formula; space group; theory; hull distance [meV atom⁻¹]; atomisation energy per atom [eV/atom]; volumetric mass density [g cm⁻³]
Ce₂VO₂Se₂; C2/m; r²SCAN; 0.0; 6.01; 6.34